First-principles data

r2SCAN meta-GGA predicts that Pu2ScNa3S6 (C2/m, #12) has a hole mass (along b) of 43 m_e.

r2SCAN+rVV10 gives PrO4N (Aem2, #39) a hole mass (along b) of 1.5 m_e and a hole mass (along c) of 8.8 m_e.

r2SCAN+U gives CrPbCsF6 (Imma, #74) a hole mass (along b) of 4.5 m_e, a hole mass (along c) of 6.5 m_e and a hole mass (along a) of 7.1 m_e.

r2SCAN+rVV10 gives CuGa2Se4O12 (P2_1/c, #14) a hole mass (along c) of 22 m_e.

r2SCAN+rVV10 gives NH4CdCl3 (Pnma) a hole mass (along a) of 3.0 m_e, a hole mass (along b) of 4.2 m_e and a hole mass (along c) of 6.6 m_e.

r2SCAN+U predicts that MoW2RbO8 (P-3m1, #164) has a hole mass (in the ab plane) of 2.0 m_e.

r2SCAN+U gives Co3Sb4O6F6 (R3, #146) a hole mass (in the ab plane) of 26 m_e and a hole mass (along c) of 28 m_e.

r2SCAN meta-GGA predicts that AlYCO (R-3m, #166) has a hole mass (in the ab plane) of 0.42 m_e and a hole mass (along c) of 41 m_e.

r2SCAN+rVV10 predicts that MgCl2·2H2O (C2/m) has a hole mass (at 31° from a) of 0.85 m_e, a hole mass (at 31° from the normal to the ab plane) of 2.8 m_e and a hole mass (along b) of 14 m_e.

r2SCAN+rVV10 predicts that C9H27Si3Sn (R32) has a hole mass (in the ab plane) of 4.4 m_e and a hole mass (along c) of 3.4 m_e.

r2SCAN meta-GGA gives AmCaBa2O6 (P2_1/c, #14) a hole mass (along b) of 8.0 m_e, a hole mass (at 12° from the normal to the bc plane) of 9.2 m_e and a hole mass (at 12° from c) of 28 m_e.

r2SCAN+rVV10 predicts that C6H8Cl2N2Pt (P2/c) has a hole mass (along c) of 0.23 m_e and a hole mass (normal to the bc plane) of 18 m_e.

r2SCAN meta-GGA gives PdEuSbO6 (P-31c, #163) a hole mass (in the ab plane) of 4.8 m_e and a hole mass (along c) of 6.4 m_e.

r2SCAN+U predicts that FeSrCsF6 (Imma, #74) has a hole mass (along c) of 16 m_e, a hole mass (along b) of 25 m_e and a hole mass (along a) of 43 m_e.

r2SCAN+rVV10 predicts that Tl3PbBr5 (P41) has a hole mass (in the ab plane) of 3.3 m_e and a hole mass (along c) of 1.2 m_e.

r2SCAN+U gives ZnCoO3 (C2/c) a hole mass (at 2° from the normal to the ab plane) of 2.0 m_e, a hole mass (at 2° from a) of 15 m_e and a hole mass (along b) of 22 m_e.

r2SCAN+rVV10 gives Te2Se (P63mc) a hole mass (in the ab plane) of 0.44 m_e and a hole mass (along c) of 0.40 m_e.

r2SCAN+rVV10 gives Sr4RaSe5 (C2/m, #12) a hole mass (at 12° from [101]) of 0.83 m_e, a hole mass (along b) of 0.89 m_e and a hole mass (at 7° from [10−1]) of 0.93 m_e.

r2SCAN meta-GGA gives NbLiTeO6 (R3, #146) a hole mass (in the ab plane) of 4.8 m_e and a hole mass (along c) of 3.0 m_e.

r2SCAN+rVV10 gives Rb2SbBr5 (I4mm) a hole mass (in the ab plane) of 1.2 m_e.

r2SCAN+rVV10 predicts that PaScI6 (C2/m, #12) has a hole mass (along [101]) of 2.5 m_e and a hole mass (along b) of 16 m_e.

r2SCAN+U+rVV10 predicts that Mn2CoO6 (C2/m, #12) has a hole mass (at 17° from [101]) of 2.1 m_e, a hole mass (along b) of 4.2 m_e and a hole mass (at 24° from [10−1]) of 7.0 m_e.

r2SCAN meta-GGA predicts that PuNa2Se2S (C2/m, #12) has a hole mass (along b) of 0.61 m_e, a hole mass (at 5° from c) of 3.4 m_e and a hole mass (at 5° from the normal to the bc plane) of 5.2 m_e.

r2SCAN+U predicts that olivine magnesium manganese orthosilicate has a hole mass (along b) of 8.7 m_e, a hole mass (along c) of 28 m_e and a hole mass (along a) of 47 m_e.

r2SCAN+rVV10 gives CsCaPmBr6 (P-31c) a hole mass (in the ab plane) of 5.8 m_e and a hole mass (along c) of 3.3 m_e.

r2SCAN+U+rVV10 predicts that VScO2Br2 (Pmm2, #25) has a hole mass (along a) of 1.9 m_e and a hole mass (along b) of 2.5 m_e.

r2SCAN meta-GGA predicts that TcCdO4I (C2/m, #12) has a hole mass (along b) of 1.4 m_e and a hole mass (along a) of 5.2 m_e.

r2SCAN+rVV10 predicts that Na2RuBr6 (P21/c) has a hole mass (at 18° from a) of 3.1 m_e and a hole mass (at 18° from the normal to the ab plane) of 13 m_e.

r2SCAN meta-GGA gives Cm2O2(SO4) (C2/c, #15) a hole mass (along c) of 2.5 m_e and a hole mass (along b) of 3.1 m_e.

r2SCAN+U gives Ta2FeZn2O8 (C2/c, #15) a hole mass (along b) of 34 m_e.

r2SCAN+rVV10 gives Y4Te3Se4 (C2/m, #12) a hole mass (along b) of 0.49 m_e, a hole mass (at 14° from [101]) of 0.84 m_e and a hole mass (at 14° from [10−1]) of 1.1 m_e.

r2SCAN+U+rVV10 predicts that MnAgBr3 (C2/m, #12) has a hole mass (along a) of 0.90 m_e and a hole mass (along b) of 1.6 m_e.